Computed values

Within r²SCAN, hexagonal Hf3Ti3NiSb2 in P-62m is found to have a volume per atom of 19 A^3/atom.

orthorhombic NbSi in Amm2 was studied in PBEsol, where its volume per atom equals 16 A^3/atom.